DFT results

* Ca4BiAs2 (space group I-42d): r2SCAN+rVV10 permittivity at 633 nm (ε1) 6.4, permittivity at 633 nm (ε2) 0.58
* LaTcSi (space group P4/nmm): DFT (r2SCAN) permittivity at 633 nm (ε1) 5.1, permittivity at 633 nm (ε2) 14
* SrTiRhP2 (space group I-4m2): DFT (r2SCAN) permittivity at 633 nm (ε1) 8.8, permittivity at 633 nm (ε2) 8.8
* Zr7PS12 (space group R-3): DFT (r2SCAN) permittivity at 633 nm (ε1) 12, permittivity at 633 nm (ε2) 5.0